Calculated properties

| compound | symmetry | method | result |
|---|---|---|---|
| Mg₄Pt₂Au₃ | C2/m, monoclinic | r2SCAN meta-GGA | average Bader charge of Mg 1.62 e; average Bader charge of Pt -1.53 e; average Bader charge of Au -1.14 e |
| Ge (110) [Fd3̄m]/CdP₂ (100) [Pna2₁] junction | - | r²SCAN+rVV10 | work of separation (WoS) 1.15 J m⁻²; d_min (film–substrate) 2.42 Å; interfacial dipole 0.818 eV |